Computed values

crystal; symmetry; theory; result
K4UO2(PO4)2; P42/nmc; r2SCAN meta-GGA; "phosphorus 3p occupation number per atom 1.1; mean energy of the filled phosphorus 3p states measured from the valence band edge -4.41 eV; oxygen 2p occupation number per atom 4.9; mean energy of the filled oxygen 2p states measured from the valence band edge -2.25 eV"
monoclinic Ti₈Ta₂Rh; C2/m, No. 12; r2SCAN meta-GGA; "titanium 3d occupation number per atom 2.9; mean energy of the filled titanium 3d states measured from the Fermi level -1.38 eV; tantalum 5d occupation number per atom 4.2; mean energy of the filled tantalum 5d states measured from the Fermi level -1.69 eV; rhodium 4d occupation number per atom 8.3; mean energy of the filled rhodium 4d states measured from the Fermi level -3.47 eV"
triclinic Zn₂(AsO₄)(OH); P1̄, No. 2; r2SCAN meta-GGA; "zinc 3d occupation number per atom 9.9; mean energy of the filled zinc 3d states measured from the valence band edge -3.94 eV; hydrogen 1s occupation number per atom 0.3; mean energy of the filled hydrogen 1s states measured from the valence band edge -5.83 eV; arsenic 4s occupation number per atom 0.5; mean energy of the filled arsenic 4s states measured from the valence band edge -8.71 eV"
monoclinic CrTiO₄; P2₁/c, No. 14; r2SCAN+U; "chromium 3d occupation number per atom 3.9; mean energy of the filled chromium 3d states measured from the Fermi level -3.23 eV; titanium 3d occupation number per atom 1.8; mean energy of the filled titanium 3d states measured from the Fermi level -4.05 eV; oxygen 2p occupation number per atom 4.9; mean energy of the filled oxygen 2p states measured from the Fermi level -3.32 eV"
orthorhombic Ta₆Mo₅Co; Immm, No. 71; r2SCAN meta-GGA; "tantalum 5d occupation number per atom 3.9; mean energy of the filled tantalum 5d states measured from the Fermi level -2.28 eV; molybdenum 4d occupation number per atom 5.4; mean energy of the filled molybdenum 4d states measured from the Fermi level -2.14 eV; cobalt 3d occupation number per atom 7.7; mean energy of the filled cobalt 3d states measured from the Fermi level -2.30 eV"
Zr(SO4)2; Pnma; r2SCAN meta-GGA; "zirconium 4d occupation number per atom 1.7; mean energy of the filled zirconium 4d states measured from the valence band edge -5.08 eV; sulfur 3p occupation number per atom 1.2; mean energy of the filled sulfur 3p states measured from the valence band edge -6.45 eV; oxygen 2p occupation number per atom 4.9; mean energy of the filled oxygen 2p states measured from the valence band edge -3.11 eV"
Heusler Ni₂ZrIn; -; r2SCAN meta-GGA; "indium 5p occupation number per atom 2.6; mean energy of the filled indium 5p states measured from the Fermi level -3.21 eV"
MgTe; Cmcm; r2SCAN+rVV10; "tellurium 5s occupation number per atom 1.9; mean energy of the filled tellurium 5s states measured from the valence band edge -10.15 eV; tellurium 5p occupation number per atom 5.2; mean energy of the filled tellurium 5p states measured from the valence band edge -1.62 eV"
Na2ZnCl2F2; C2/m; r2SCAN meta-GGA; "zinc 3d occupation number per atom 10; mean energy of the filled zinc 3d states measured from the valence band edge -4.14 eV; chlorine 3p occupation number per atom 5.7; mean energy of the filled chlorine 3p states measured from the valence band edge -1.21 eV; fluorine 2p occupation number per atom 5.8; mean energy of the filled fluorine 2p states measured from the valence band edge -2.46 eV"
orthorhombic Al₂SnO₅; Cmcm, No. 63; r2SCAN meta-GGA; "aluminum 3p occupation number per atom 0.7; mean energy of the filled aluminum 3p states measured from the valence band edge -3.26 eV; tin 5s occupation number per atom 0.6; mean energy of the filled tin 5s states measured from the valence band edge -6.36 eV; tin 5p occupation number per atom 0.9; mean energy of the filled tin 5p states measured from the valence band edge -3.73 eV"
monoclinic Li₃Ni₂CoO₆; C2/m, No. 12; r2SCAN+U; "nickel 3d occupation number per atom 8.1; mean energy of the filled nickel 3d states measured from the valence band edge -3.76 eV; cobalt 3d occupation number per atom 7.2; mean energy of the filled cobalt 3d states measured from the valence band edge -2.32 eV; oxygen 2p occupation number per atom 5.1; mean energy of the filled oxygen 2p states measured from the valence band edge -3.56 eV"
Ba3SrIn2; Pmc21; r2SCAN meta-GGA; "barium 5p occupation number per atom 6.0; mean energy of the filled barium 5p states measured from the Fermi level -14.18 eV; indium 5s occupation number per atom 1.7; mean energy of the filled indium 5s states measured from the Fermi level -4.83 eV; indium 5p occupation number per atom 3.4; mean energy of the filled indium 5p states measured from the Fermi level -0.71 eV"